Computed values

| formula | space group | case | functional | remark | result |
|---|---|---|---|---|---|
| ordered Sc0.6Al0.2Ga0.2N | Imm2, no. 44 | +0.75% biaxial strain in the (010) plane | PBE | doubtful | low-frequency dielectric constant 173.1 |
| Pt2SnS6 | P-31m, no. 162 | freestanding sheet, 1 layer | PBE+D3(BJ) | - | energy of cleavage 0.37 J m-2 |
| AlYN2 | P3m1, no. 156 | - | HSE06@PBE | - | calculated minimum direct band gap 3.595 eV |
| SrSF | I4/mmm, no. 139 | - | r2SCAN | - | density 3.74 g/cc; atomization energy per atom 4.79 eV atom⁻¹ |
| RbTlO4C | Pm, no. 6 | - | r2SCAN | - | decomposition energy ΔEd (compound minus competing phases) 36 meV per atom |
| NaTaO3 | R3c | - | r²SCAN+rVV10 | - | average electron effective mass 0.65 m₀ |
| TaInO4 | C2/c, no. 15 | - | r2SCAN | - | heat of formation -2.55 eV atom⁻¹ |
| CaK3HP2O8 | C2/m, no. 12 | - | r2SCAN | - | heat of formation -2.55 eV atom⁻¹ |
| Mo4VB15 | P-6m2, no. 187 | - | PBE | - | decomposition energy ΔEd (compound minus competing phases) 33 meV per atom; atomization energy per atom 6.56 eV atom⁻¹; N(EF) 0.20 per eV per atom |
| MgAgSb | F-43m | - | LDA | - | average DOS within approximately ±0.4 eV of the Fermi level 0.163 states/eV per atom |
| K4PdSn4 | C2/c | - | PBE | - | heat of formation -0.35 eV atom⁻¹ |
| GaCu2Sr | R-3m, no. 166 | - | r2SCAN | - | smallest eigenvalue of the plasma frequency tensor 2.47 eV; total solar absorptance of a smooth, flat surface 33 %; −ε1/ε2 at 555 nm 0.80; spectral reflectance at 555 nm 58 %; T_vis (daylight, 10 nm thick film) 53 %; polarization-dependent reflectance difference (555 nm) 27 points |